## Cs2PdCl5 in I4/mmm
r2SCAN+rVV10 results
electrons' distance to the next band at their edge: 0.25 eV